Calculated properties

At the DFT (PBEsol) level, tetragonal AgCd$_2$AlTe$_4$ (I-42m, tetragonal) shows an effective mass of electrons of 0.08 m_e.
According to r2SCAN meta-GGA, orthorhombic Ca$_2$UN$_3$ (Immm, orthorhombic) has an effective mass of electrons of 1.40 m_e.
At the r2SCAN+rVV10 level, tetragonal Sr$_2$CuO$_2$I$_2$ (I4/mmm, tetragonal) shows an effective mass of electrons of 1.10 m_e.
At the r2SCAN meta-GGA level, SrAg2Se2 (R-3m) shows an effective mass of electrons of 0.12 m_e.
At the r2SCAN meta-GGA level, monoclinic Ag$_2$Cr$_2$AsS$_6$ (C2/m, monoclinic) shows an effective mass of electrons of 4.50 m_e.
At the r2SCAN+rVV10 level, triclinic C$_{17}$H$_{20}$O$_2$ (P-1, triclinic) shows an effective mass of electrons of 20.00 m_e.
According to r2SCAN+rVV10, C38H28N2O8 (P-1) has an effective mass of electrons of 5.80 m_e.
According to PBEsol+D3, InB4PSb4 (I-4) (remark: doubtful) has an effective mass of electrons of 0.35 m_e.
At the r2SCAN+U level, orthorhombic MgZnV$_4$O$_{10}$ (Amm2, orthorhombic) shows an effective mass of electrons of 6.40 m_e.
According to r2SCAN+U, pyroxene-type iron metagermanate has an effective mass of electrons of 0.37 m_e.
At the r2SCAN meta-GGA level, orthorhombic KB$_3$H$_8$ (potassium octahydrotriborate) (Cmcm, orthorhombic) shows an effective mass of electrons of 1.20 m_e.
According to TASK, monoclinic Sr$_2$GaSe$_4$ (P2$_1$/c, monoclinic) has an effective mass of electrons of 0.57 m_e.
According to DFT (PBEsol), orthorhombic Hf$_2$TaIrO$_8$ (Cmm2, orthorhombic) (remark: doubtful) has an effective mass of electrons of 0.62 m_e.
At the MS-PBEl level, tetragonal RbKCu$_2$C$_4$ (P-4m2, tetragonal) (1 + 1 superlattice) shows an effective mass of electrons of 0.47 m_e.
At the r2SCAN meta-GGA level, low clinoenstatite magnesium metasilicate shows an effective mass of electrons of 0.45 m_e.
At the DFT-LDA level, triclinic C$_{22}$H$_{12}$S$_2$ (P1, triclinic) shows an effective mass of electrons of 1.85 m_e.
According to TM, Ti2Pd2GeSi (R3m) has an effective mass of electrons of 1.06 m_e.
At the r2SCAN+rVV10 level, TlNpBr4 (C2/c) shows an effective mass of electrons of 28.00 m_e.
According to r2SCAN+rVV10, Tl2YP2S7 (C2/c) has an effective mass of electrons of 0.99 m_e.
According to r2SCAN meta-GGA, monoclinic Ac$_4$TiO$_4$Se$_4$ (C2/m, monoclinic) has an effective mass of electrons of 0.98 m_e.
According to OFR2, monoclinic Mo$_3$S$_4$Se$_2$ (Cm, monoclinic) (+3% biaxial strain in the (001) plane) (remark: doubtful) has an effective mass of electrons of 0.69 m_e.
According to r2SCAN+D3(BJ)-ATM, triclinic C$_{20}$Cl$_{14}$N$_4$ (P-1, triclinic) (at 3 GPa) has an effective mass of electrons of 1.71 m_e.
According to r2SCAN+rVV10, cubic Rb$_2$LiAmCl$_6$ (Fm-3m, cubic) has an effective mass of electrons of 14.00 m_e.
At the r2SCAN meta-GGA level, rhombohedral Al$_5$PAsSb$_3$ (R3m, rhombohedral) shows an effective mass of electrons of 0.16 m_e.